- cubic RbF(100)/sulvanite-type Cu₃VSe₄(100): r2SCAN+rVV10 with HSE06 band edges valence offset (film less substrate) -3.13 eV, conduction offset (film less substrate) 2.91 eV
- tetragonal AgGaS₂(101)/orthorhombic Ag₃AsS₄(010): r2SCAN+rVV10 with HSE06 band edges valence offset (film less substrate) -0.12 eV, conduction offset (film less substrate) 0.56 eV
- orthorhombic K₂PtS₂(001)/tetragonal CuInS₂(101): r2SCAN+rVV10 with HSE06 band edges valence offset (film less substrate) 0.595 eV, conduction offset (film less substrate) 1.81 eV
- Fm-3m PbS(110) on Pnma GdGaO3(100): r2SCAN+rVV10 with HSE06 band edges (remark: 4f levels left out) valence offset (film less substrate) 3.12 eV, conduction offset (film less substrate) -2.26 eV
- Fm-3m RbI(100) on R-3c LaAlO3(11-20): r2SCAN+rVV10 with HSE06 band edges valence offset (film less substrate) 0.72 eV, conduction offset (film less substrate) 0.08 eV
- cubic SrCl₂(111)/orthorhombic SiSe₂(010): r2SCAN+rVV10 with HSE06 band edges valence offset (film less substrate) -1.59 eV, conduction offset (film less substrate) 2.40 eV
- R-3m RbLaO2(0001) on Fm-3m ZrO2(111): r2SCAN+rVV10 with HSE06 band edges valence offset (film less substrate) 3.92 eV, conduction offset (film less substrate) 3.67 eV
- trigonal La₂O₂S(01-11)/monoclinic ZnAs₂(100): r2SCAN+rVV10 with HSE06 band edges valence offset (film less substrate) -2.20 eV, conduction offset (film less substrate) 1.01 eV
- P63/mmc InGaO3(10-12) on F-43m ScPtSb(110): r2SCAN+rVV10 with HSE06 band edges valence offset (film less substrate) -3.92 eV, conduction offset (film less substrate) -1.40 eV
- hexagonal PrBr₃(10-11)/cubic BaSnO₃(100): r2SCAN+rVV10 with HSE06 band edges (remark: 4f levels left out) valence offset (film less substrate) 0.389 eV, conduction offset (film less substrate) 2.11 eV
- P-3m1 CaMg2N2(0001) on P42/mnm MgF2(100): r2SCAN+rVV10 with HSE06 band edges valence offset (film less substrate) 6.23 eV, conduction offset (film less substrate) -0.0943 eV
- orthorhombic PtF₄(100)/hexagonal MoS₂(0001): r2SCAN+rVV10 with HSE06 band edges valence offset (film less substrate) -2.13 eV, conduction offset (film less substrate) -0.279 eV